DFT results

| crystal | space group | theory | result |
|---|---|---|---|
| intermetallic Sc2Pt2Sn | #127 | r2SCAN meta-GGA | volume of the unit cell (Z = 2) 189.9 Å³ |
| KAu2SbP2 | #15 | r²SCAN+rVV10 | cell volume V 570.7 Å³; number of formula units Z 4 |
| SnNb2O6 (tin niobium oxide) | #15 | PBE0 | volume of the conventional unit cell 466.9 Å³; number of atoms in the cell 36 |
| Ag2Hg2P2Se7S | P1 | PET-OMAD-S+D3(BJ) (machine-learned potential) | cell volume (14 atoms) 311.9 Å³; volume per atom 22.28 Å³ |
| SnSiN2O | #9 | MACE-MPA-0 (machine-learned potential) | volume of the unit cell (20 atoms) 307.7 Å³ |
| intermetallic AuCuIn | #107 | SevenNet-l3i5 (machine-learned potential) | volume of the conventional unit cell (6 atoms) 106.3 Å³ |
| RbCuCoS2 | I-4m2 | r2SCAN meta-GGA | cell volume (Z = 2) 206.0 Å³ |
| NiAs-type SnCu | #194 | DFT (PBEsol) | unit cell volume (4 atoms) 73.14 Å³ |
| TiVN2 (titanium vanadium nitride) | #123 | r2SCAN meta-GGA | conventional cell volume 37.12 Å³; number of atoms in the cell 4 |
| intermetallic Nb2MoAu2 | #139 | PET-MAD-S 1.6 (machine-learned potential) | cell volume V 171.8 Å³; number of atoms in the cell 10 |
| V2O5 (vanadium oxide) | #62 | r²SCAN+U+rVV10 | cell volume V 347.2 Å³; number of atoms in the cell 28 |
| Hf2ZrTaO8 | Pmm2 | MACE-MPA-0 (machine-learned potential) | cell volume (Z = 1) 134.8 Å³ |
| half-Heusler ZrCoAs | - | r2SCAN meta-GGA | unit cell volume (Z = 4) 195.5 Å³; volume per atom 16.29 Å³ |
| Ac2Fe2Ge2C | #12 | r2SCAN meta-GGA | unit cell volume (14 atoms) 291.6 Å³ |
| intermetallic Ir3CuAl4 | #123 | optPBE-vdW | unit cell volume (Z = 1) 109.9 Å³ |
| intermetallic YLu2Sc3Pd6 | #71 | r2SCAN meta-GGA | cell volume (24 atoms) 460.4 Å³ |